DFT (PBEsol) run on NaMgSb [P4/nmm] finished: volume of the unit cell (Z = 2) = 162.2 Å³
r2SCAN meta-GGA run on Mg4PdAg3 [P4/mmm] finished: volume of the unit cell (8 atoms) = 139.6 Å³
r2SCAN+U run on AsCoO4Rb [R-3, No. 148] finished: volume of the unit cell (hexagonal axes) = 663.2 Å³, number of atoms in the cell = 42
DFT (PBEsol) run on BaCaCd2Bi4 [Imma] finished: volume of the unit cell (32 atoms) = 962.5 Å³
DFT (PBEsol) run on Au2CuY3 [P-3m1, No. 164] finished: volume of the unit cell = 130.2 Å³, number of atoms in the cell = 6, volume per atom = 21.70 Å³
DFT (PBEsol) run on Al2As4In5P3 [R3m, No. 160] finished: volume of the unit cell (hexagonal axes) = 1066 Å³, number of formula units Z = 3, volume per atom = 25.39 Å³
r2SCAN+rVV10 run on Bi2O4Zn [Cc, No. 9] finished: volume of the unit cell (Z = 4) = 419.7 Å³
r2SCAN meta-GGA run on Ni3Pd5Se8 [C2/m] finished: volume of the unit cell (Z = 2) = 560.2 Å³
LAK run on BaGeAs2O8 [C2/m] finished: volume of the unit cell = 343.7 Å³, number of formula units Z = 2, volume per atom = 14.32 Å³
SevenNet-0 (machine-learned potential) run on antifluorite lithium oxide finished: volume of the unit cell (12 atoms) = 101.1 Å³
r2SCAN meta-GGA run on CrTa5 [Cmmm, No. 65] finished: volume of the unit cell = 203.9 Å³, number of atoms in the cell = 12
r2SCAN meta-GGA run on HfNi3Zr [Cmc21, No. 36] finished: volume of the unit cell = 300.0 Å³, number of atoms in the cell = 20
rev-vdW-DF2 run on lead selenide (PbSe) [R-3m, No. 166] finished: volume of the unit cell (hexagonal axes, 12 atoms) = 380.9 Å³
DFT (PBEsol) run on AgCeSi2 [Cmcm, No. 63] finished: volume of the unit cell = 298.7 Å³, number of atoms in the cell = 16, volume per atom = 18.67 Å³
DFT (PBEsol) run on Cu3NaO2 [P-3m1, No. 164] finished: volume of the unit cell = 91.85 Å³, number of formula units Z = 1, volume per atom = 15.31 Å³
r2SCAN meta-GGA run on Hf3N2Pb2 [P63/mmc, No. 194] finished: volume of the unit cell = 260.3 Å³, number of formula units Z = 2
DFT (PBEsol) run on Cu3SbSe4 [Pmm2, No. 25] finished: volume of the unit cell (Z = 1) = 179.1 Å³
PET-MAD-S 1.6 (machine-learned potential) run on Na2PbS4Sr [I-42m, No. 121] finished: volume of the unit cell (16 atoms) = 418.2 Å³
DFT (PBEsol) run on AsCuSSi [R3m, No. 160] finished: volume of the unit cell (hexagonal axes, 12 atoms) = 224.5 Å³
r2SCAN meta-GGA run on AlCl6Os [R-3m, No. 166] (remark: not the ground state) finished: volume of the unit cell (hexagonal axes, Z = 3) = 787.5 Å³
HSE06 hybrid DFT run on AgGa2Ni2 [P-3m1, No. 164] finished: volume of the unit cell = 73.46 Å³, number of atoms in the cell = 5
DFT (PBE) run on MoN3TiZr [I4mm, No. 107] finished: volume of the unit cell = 129.6 Å³, number of formula units Z = 2
HSE06 hybrid DFT run on Ag3La2Pt4Zn [C222, No. 21] finished: volume of the unit cell (20 atoms) = 412.7 Å³
r2SCAN meta-GGA run on C3MoTaTi2 [P-1, No. 2] finished: volume of the unit cell = 164.6 Å³, number of formula units Z = 2
r2SCAN meta-GGA run on CdHg4S5 [I-4m2, No. 119] finished: volume of the unit cell = 518.2 Å³, number of formula units Z = 2
DFT (PBEsol) run on NbVN [P4/nmm] finished: volume of the unit cell (Z = 2) = 68.47 Å³
DFT (PBEsol) run on MnPbRhTi [F-43m, No. 216] finished: volume of the unit cell (16 atoms) = 241.7 Å³
DFT (PBE) run on CoAgSi2As2 [R3m] finished: volume of the unit cell (hexagonal axes) = 312.0 Å³, number of formula units Z = 3
r2SCAN meta-GGA run on La3Y2Sc [Cmmm] finished: volume of the unit cell = 411.0 Å³, number of atoms in the cell = 12
r2SCAN meta-GGA run on Mo2Ni5Pt5 [C2/m, No. 12] finished: volume of the unit cell (Z = 2) = 320.6 Å³, volume per atom = 13.36 Å³
DFT (PBEsol) run on rock-salt yttrium nitride finished: volume of the unit cell = 114.5 Å³, number of atoms in the cell = 8
PET-MAD-S 1.6 (machine-learned potential) run on Al4GeHfO10 [Amm2] finished: volume of the unit cell = 335.1 Å³, number of atoms in the cell = 32, volume per atom = 10.47 Å³